Simulation summary

BiOCl/GeI2 van der Waals heterostructure; r2SCAN+rVV10; E_b 10.3 meV/Å²; separation between the two sheets 3.48 Å; interface dipole energy -0.0199 eV